* MgY2SnO6 (space group P-6m2): SG4 unit cell volume 132.7 Å³, number of atoms in the cell 10, volume per atom 13.27 Å³
* YInN2 (space group P3m1): PBEsol unit cell volume (Z = 3) 197.4 Å³, volume per atom 16.45 Å³
* BaCdPt2Ga (space group #119): r²SCAN+D3(BJ)-ATM unit cell volume 223.4 Å³, number of formula units Z 2
* SiC (silicon carbide) (space group #40): GFN1-xTB (tight binding) (remark: doubtful: it relaxed to a cell whose proportions differ from the given one's by over 8%) unit cell volume 195.2 Å³, number of formula units Z 8
* Ba6Sc2HfNbO12Br2 (space group #99): r²SCAN+rVV10 unit cell volume (Z = 1) 411.1 Å³
* AlGaN2 (space group #156): PBEsol unit cell volume 43.68 Å³, number of formula units Z 1, volume per atom 10.92 Å³
* BaMgHfZrO6 (space group I-4): PBEsol unit cell volume (20 atoms) 261.6 Å³, volume per atom 13.08 Å³
* LaIr2AlSi (space group #129): PBE unit cell volume (Z = 2) 183.4 Å³
* CsNa2As (space group #160): HSE06 unit cell volume (hexagonal axes, Z = 3) 446.4 Å³, volume per atom 37.20 Å³
* RaPoO3 (space group #161): HSE06 unit cell volume (hexagonal axes, Z = 6) 548.4 Å³
* InGaS2 (space group #186): rev-vdW-DF2 unit cell volume 193.3 Å³, number of formula units Z 2
* InGaAlP3 (space group #107): r²SCAN-L unit cell volume (12 atoms) 232.0 Å³
* ZrSi2N4 (space group #9): PBE unit cell volume 307.6 Å³, number of formula units Z 4, volume per atom 10.98 Å³
* cubic CsPbBr3 (space group Pm-3m): PET-OMAD-S+D3(BJ) (machine-learned potential) unit cell volume (Z = 1) 194.5 Å³
* In2Al2P3Sb (space group Pm): PBEsol unit cell volume 198.9 Å³, number of formula units Z 1, volume per atom 24.86 Å³
* TlPb3Se4 (space group #65): r²SCAN+rVV10 unit cell volume (Z = 2) 455.5 Å³
* PdCo2Sn4 (space group #166): PBEsol unit cell volume (hexagonal axes) 387.7 Å³, number of atoms in the cell 21
* HfPt2Te6 (space group R-3): rev-vdW-DF2 unit cell volume (hexagonal axes) 791.4 Å³, number of formula units Z 3
* KNa2AsO4 (space group #121): PBEsol unit cell volume 241.3 Å³, number of atoms in the cell 16, volume per atom 15.08 Å³
* LiBO2 (lithium metaborate) (space group #122): r²SCAN+rVV10 unit cell volume (Z = 4) 113.3 Å³, volume per atom 7.080 Å³
* ZrIBr (space group #160): r²SCAN+rVV10 unit cell volume (hexagonal axes) 250.7 Å³, number of formula units Z 3
* Ba3Cu2O5 (space group P2221): r2SCAN unit cell volume (Z = 2) 360.6 Å³
* Li2CeCl6 (space group P-31m): r²SCAN+rVV10 unit cell volume 215.1 Å³, number of formula units Z 1
* ZrMnPt (space group P4/nmm): HSE06 (remark: not the ground state) unit cell volume 108.9 Å³, number of formula units Z 2
* Mg2YAg (space group #216): vdW-DF-C09 unit cell volume 344.1 Å³, number of formula units Z 4
* HfSnS4 (space group #82): PBEsol unit cell volume (Z = 2) 334.1 Å³
* wurtzite SnC (space group P63mc): PBE unit cell volume 65.66 Å³, number of formula units Z 2
* In3GaP4 (space group #215): PBEsol unit cell volume 191.7 Å³, number of formula units Z 1
* In3Ga4PAs6 (space group #8): PET-OMat-S (machine-learned potential) unit cell volume 721.4 Å³, number of atoms in the cell 28
* Rb2CuHgCl5 (space group Cmc21): r²SCAN+rVV10 unit cell volume 981.0 Å³, number of atoms in the cell 36, volume per atom 27.25 Å³
* KLaTi2Se6 (space group #123): r2SCAN unit cell volume 250.4 Å³, number of atoms in the cell 10
* TiW2CuCo8 (space group P3m1): MACE-MPA-0 (machine-learned potential) unit cell volume (12 atoms) 143.9 Å³, volume per atom 11.99 Å³